r2SCAN predicts that Tm5Pb3Ge (P63/mcm, No. 193) has an Allen-Dynes logarithmic average frequency ω_ln calculated with the r2SCAN functional of 8.5 meV, a r2SCAN London penetration depth λ_L in the clean limit of 122 nm, a ξ_clean (r²SCAN) of 711 nm and a λ⟨ω²⟩ (r2SCAN) of 49 meV².

r2SCAN gives RbNb6S8 (P-6) an Allen-Dynes logarithmic average frequency ω_ln calculated with the r2SCAN functional of 14.6 meV, a r2SCAN London penetration depth λ_L in the clean limit of 108 nm, a ξ_clean (r²SCAN) of 722 nm and a λ⟨ω²⟩ (r2SCAN) of 143 meV².